DFT results

formula  symmetry  system  functional  remark  result
orthorhombic MgCaSrSbAs  Cmc21  carbon incorporated on the antimony sublattice (C(Sb))  r2SCAN+rVV10 with HSE06 band edges  further charges may be stable  zero phonon line (electron capture at charge 0) 0.80 eV; relaxation energy (electron capture at charge 0) 0.37 eV; mean phonon energy (electron capture at charge 0) 23 meV; lower bound on the Huang Rhys factor (electron capture at charge 0) 15.9; classical barrier to nonradiative capture (electron capture at charge 0) 0.13 eV; emission peak if radiative (electron capture at charge 0) 0.43 eV
monoclinic LiXe3F12As  P21  -  r2SCAN+rVV10  -  bulk over shear modulus 2.04; longitudinal sound speed 2.46 km/s; transverse sound speed 1.34 km/s; mean sound speed 1.49 km/s; Debye temperature 172 K; minimum lattice thermal conductivity 0.43 W/(m K)